First-principles data

Ca2Al3GaB4O14 in R3 by SCAN (remark: doubtful: it includes the strain energy of another functional's geometry) → formation energy -3.0 eV/atom
Ba4Au5Ge3 in Cm by r2SCAN → electrons per atom (filled shells, Ge 4p) 3.5, band centre from the Fermi level (filled shells, Ge 4p) -2.34 eV
Cd2Zn2TeSe3 in C2 by r²SCAN and r²SCAN+rVV10 (remark: signs depend on the cell's orientation) → ions' part of the Pockels coefficient (r32) 0.33 pm/V, ions' part of the Pockels coefficient (r43) 0.28 pm/V, ions' part of the Pockels coefficient (r61) -0.46 pm/V, ions' part of the Pockels coefficient (r12) -0.29 pm/V, ions' part of the Pockels coefficient (r41) 0.39 pm/V, ions' part of the Pockels coefficient (r52) 0.25 pm/V
ZrIr3B2 in P6/mmm by r2SCAN → permittivity at 633 nm (ε1) 9.4, permittivity at 633 nm (ε2) 18
BaPd2Zn2 in I4/mmm by r2SCAN → formation energy -0.5 eV/atom
ZrO2 in P42/nmc by r²SCAN+D3 → formation energy -3.8 eV/atom; vs observed: ZrO2 (monoclinic, P21/c): formation enthalpy -1100.6 kJ/mol (298 K)
Sc6Ga2N in Fm-3m by r2SCAN → bulk modulus 85 GPa
glassy (Nb2O5)0.156(TeO2)0.844 by r²SCAN+rVV10 (remark: a learned potential made the glass) → mean Born charge (Nb) 6.50 e, mean Born charge (O) -2.36 e, mean Born charge (Te) 4.51 e